[r²SCAN] Hf4CoNiAs2 in Pm (remark: metallic, and in good metals electrons carry most of the heat): bulk-to-shear modulus ratio = 1.71, speed of longitudinal sound waves = 4.83 km s⁻¹, transverse speed of sound = 2.77 km s⁻¹, mean acoustic wave velocity = 3.08 km s⁻¹, characteristic Debye temperature Θ = 356 K, minimum lattice contribution to the thermal conductivity = 0.87 W/(m·K)
[r²SCAN] zinc oxide (1 0 0) in P4_2/mnm, No. 136: surface energy σ = 0.8 J/m²
[r²SCAN] CuLi2As (0001) in P6_3/mmc, No. 194, top layer Li, then CuAs: scalar surface stress ½ Tr f (positive if tensile) = 0.6 N/m
[r²SCAN] Ni2NbZr3N in Fd-3m, No. 227: modulus of rigidity (G) = 82 GPa, E = 212 GPa
[HSE06 with spin–orbit coupling] GaAs/In0.3125Al0.6875As0.3125P0.6875 on GaAs(001): valence band lineup (GaAs measured from In0.3125Al0.6875As0.3125P0.6875) = 0.682 eV, calculated band gap Eg of GaAs = 1.304 eV, calculated band gap Eg of In0.3125Al0.6875As0.3125P0.6875 = 2.042 eV
[r2SCAN+rVV10] ordered Na0.8Li0.2Br in C2/m, No. 12: CBM effective mass = 0.34 mₑ
[HSE06 with spin–orbit coupling] ScBa2O3F in I4mm, No. 107, positive charge carriers (holes): Seebeck coefficient S at T = 900 K and doping concentration 1e+18 cm⁻³ = 786 μV K⁻¹, Seebeck coefficient S at T = 900 K and doping concentration 1e+19 cm⁻³ = 588 μV K⁻¹, Seebeck coefficient S at T = 900 K and doping concentration 1e+20 cm⁻³ = 390 μV K⁻¹, Seebeck coefficient S at T = 900 K and doping concentration 1e+21 cm⁻³ = 203 μV K⁻¹
[r2SCAN+U shifted to the HSE06 gap] Cd2CoF6 in P42/mnm: refractive index extrapolated to infinite wavelength = 1.55, high-frequency dielectric constant = 2.39, n(589 nm) = 1.56, long-wavelength Δn = 0.028, birefringence at a wavelength of 589 nm = 0.029, Abbe coefficient = 55